- Ni2AuIn3 intermetallic [Cmmm, #65]: GGA-PBEsol cell volume (12 atoms) 220.6 Å³, volume per atom 18.39 Å³
- Cu3Sn2Pb [R32]: LDA cell volume (hexagonal axes) 668.2 Å³, number of atoms in the cell 36
- VP2 [C2/m]: r2SCAN+rVV10 cell volume 162.5 Å³, number of formula units Z 4
- wurtzite InSb [P63mc]: GGA-PBEsol cell volume 138.5 Å³, number of formula units Z 2
- ZrSi5C5Sn [P3m1, #156]: PET-OMat-S (machine-learned potential) cell volume (Z = 1) 158.9 Å³, volume per atom 13.24 Å³
- Cd3Zn2S5 [C2]: PET-OMat-S+D3(BJ) (machine-learned potential) cell volume 453.9 Å³, number of formula units Z 2, volume per atom 22.69 Å³
- Al2Ga2AgCu3Te8 [C2, #5]: HSE06 cell volume 910.5 Å³, number of formula units Z 2
- TiFeOs2Al2 intermetallic [Cmmm, #65]: r²SCAN cell volume 163.3 Å³, number of formula units Z 2, volume per atom 13.61 Å³
- lead titanium rhenium oxide Pb2TiReO6 [Imma, #74]: r2SCAN+U cell volume (Z = 4) 554.0 Å³, volume per atom 13.85 Å³
- cobalt platinum sulfide Co2PtS3 [I4/mmm, #139]: r2SCAN+rVV10 cell volume (12 atoms) 184.0 Å³, volume per atom 15.33 Å³
- TaSiN3 [Cc, #9]: r²SCAN cell volume 940.0 Å³, number of atoms in the cell 80, volume per atom 11.75 Å³
- CsTi6C4O4 [P21/m]: r²SCAN cell volume 382.8 Å³, number of formula units Z 2, volume per atom 12.76 Å³
- wolframite-type indium orthovanadate: GGA-PBEsol cell volume 131.7 Å³, number of formula units Z 2
- cesium vanadium tungsten oxide CsVWO6 [P1, #1]: r²SCAN cell volume (36 atoms) 527.8 Å³
- Cr2RhIr5 [Amm2]: r²SCAN cell volume (Z = 2) 218.1 Å³
- arsenious sulfide [C2/m, #12]: RPBE+D3 cell volume (20 atoms) 448.8 Å³